Calculated properties

Au$_8$Ag$_2$Ta in Immm, #71
functional: r2SCAN meta-GGA
electrons per atom (filled shells, Ta 5d): 4.1
band centre from the Fermi level (filled shells, Ta 5d): -3.30 eV
electrons per atom (filled shells, Ag 4d): 9.9
band centre from the Fermi level (filled shells, Ag 4d): -4.34 eV
electrons per atom (filled shells, Au 5d): 9.7
band centre from the Fermi level (filled shells, Au 5d): -4.86 eV

BiYLi$_2$Te$_4$ in P2/m, #10
functional: r²SCAN+rVV10
electrons per atom (filled shells, Te 5p): 4.7
band centre from the valence band top (filled shells, Te 5p): -1.89 eV